Simulation summary

Q: What does r2SCAN+rVV10 give for YVO4 [I41/amd] (remark: the highest polar mode's)?
A: The ωTO(Γ) is 828 cm⁻¹.